DFT results

DFT-r2SCAN gives amorphous Si0.93Ca0.07O1.93 (remark: a learned potential made the glass) a static dielectric constant of 4.593.
DFT-r2SCAN gives Mg4Pd3In8 [P-4m2, No. 115] a states at the Fermi level of 0.36 per eV per atom.
DFT-r2SCAN gives FeIr3 [I4/mmm, No. 139] a colour CIELAB (L*) of 86, a colour CIELAB (a*) of -1, a colour CIELAB (b*) of -2 and a colour CIELAB (C*) of 2.
a dielectric-dependent hybrid with spin–orbit coupling gives β-Al0.5Ga1.5O3/β-AlIn0.5Ga0.5O3 on β-Al0.5Ga1.5O3(010) (remark: this method failed a lab check: barrier for holes) a hole barrier from the first layer into the second of 0.125 eV.
r²SCAN+rVV10 predicts that a film of SrH2(011) on Ba4Ta2O9(10-10) has a work of separation of 0.77 J/m², a shortest distance across of 2.52 Å and an interface dipole of 1.82 eV.
DFT-PBEsol gives MgPb2Se3 [P-3m1, No. 164] a lowest optical phonon at the zone centre (negative if imaginary) of 50.16 cm⁻¹.
DFT-PBEsol predicts that AlW4 [I4/m] has a volume of 15.5 Å³ per atom.
PBE0 gives a F interstitial adjacent to a Sr-for-Hf substitution in monoclinic hafnium(IV) oxide (remark: Sr_Hf–F_i(0) can rearrange into a lower defect; the host may rearrange around Sr_Hf–F_i(0); Sr_Hf–F_i(-1) can rearrange into a lower defect; the host may rearrange around Sr_Hf–F_i(-1); Sr_Hf–F_i can rearrange into a lower defect) a transition level above valence band (0/-1) of 1.05 eV.
DFT-r2SCAN predicts that Zr10Bi3Sb3 [P-62m, No. 189] has a formation energy of -0.58 eV per atom.
DFT-r2SCAN predicts that LaPd3Au2 [P6/mmm, No. 191] has an elastic constant (C11) of 194 GPa, an elastic constant (C12) of 99.9 GPa, an elastic constant (C13) of 92.1 GPa, an elastic constant (C33) of 252 GPa and an elastic constant (C44) of 43.0 GPa.
DFT-r2SCAN gives Ni2IrSe4 [Imma, No. 74] a states at Fermi level with spin-orbit coupling of 0.55 per eV per atom.
r²SCAN+rVV10 gives Im-3m Cs(110) on Pna21 ZnGeN2(010) a shortest distance across of 2.85 Å and an interface dipole of -2.79 eV.
DFT-r2SCAN predicts that CaLa2Sn2 [P4/mbm, No. 127] has a nearest neighbours (Sn–Sn) of 2.89 Å, a nearest neighbours (Ca–Sn) of 3.29 Å and a nearest neighbours (La–Sn) of 3.35 Å.
DFT-r2SCAN predicts that Mg3Ga8 [C2/m, No. 12] has an interband ε2 (0.5 eV) of 154, an interband ε2 (0.75 eV) of 89, an interband ε2 (1 eV) of 74, an interband ε2 (1.25 eV) of 64, an interband ε2 (1.5 eV) of 49 and an interband ε2 (2 eV) of 31.
r²SCAN+U and HSE06 predicts that FeGaTeO6 [P-31c, No. 163] has a static dielectric constant of 16.8.
DFT-r2SCAN predicts that Nb3C2Se [P6_3/mmc, No. 194] has a logarithmic mean energy of the phonons that couple in r2SCAN of 23.7 meV, a London penetration depth without defects in r2SCAN of 71 nm, a coherence length without defects in r2SCAN of 303 nm, a spread of the superconducting gap over the Fermi surface in r2SCAN of 39 % and a product of λ and the phonons' mean square energy in r2SCAN of 454 meV².